Calculated properties

PtPdFr$_2$O$_4$ (Amm2, no. 38) | DFT (r2SCAN) | DOS near E$_F$ (about ±0.4 eV) 0.708 states/eV per atom | maximum phonon frequency at Γ (simulation cell) 620.0 cm⁻¹ | excess enthalpy over a mechanical mixture of Cmcm FrPtO$_2$ and Cmcm FrPdO$_2$ -4.053 meV atom⁻¹
Cd11Zn4NbTe16 (Fmm2) | hybrid DFT (HSE06) | theoretical bandgap energy 0.56 eV
PbAg$_2$SrCl$_6$ (R$\bar{3}$, no. 148), -0.75% [1$\bar{1}$00] uniaxial strain | hybrid DFT (HSE06) (remark: doubtful: the k-points may have missed a band edge, or a crossing of bands) | theoretical bandgap energy 4.64 eV
PbSe (100)/cubic CdS (110) heterointerface | r2SCAN+rVV10 with HSE06 band edges | VBO (PbSe relative to CdS) 1.51 eV
ThN (100)/BaS (100) interface | r2SCAN+rVV10 | shortest film–substrate distance 2.98 Å | dipole-induced potential shift at the interface 0.544 eV
LaAuSO2 (P21), -1.2% biaxial strain in the (001) plane | MACE-MPA-0 (machine-learned potential) (remark: doubtful: this method may have relaxed the cell to another structure than the given one) | lowest q = 0 optical phonon frequency ν$_{opt}$ (minus sign if imaginary) 56.44 cm⁻¹
CoSr$_2$Si$_2$O$_7$ (P$\bar{4}$2$_1$m, no. 113) | r2SCAN+U (remark: without LO-TO splitting) | ω$_{max}$(Γ) 1010 cm⁻¹
ordered Ga$_{0.2}$Al$_{0.8}$P (Imm2, no. 44), P on the Ga site, in the growth limit that most favours this defect | r2SCAN with HSE06 band edges | formation energy in the +2 charge state with the Fermi level at the valence band maximum -0.77 eV | formation energy in the +1 charge state with the Fermi level at the valence band maximum 0.47 eV | formation energy in the 0 charge state with the Fermi level at the valence band maximum 1.96 eV | formation energy in the -1 charge state with the Fermi level at the valence band maximum 4.21 eV | formation energy in the -2 charge state with the Fermi level at the valence band maximum 7.00 eV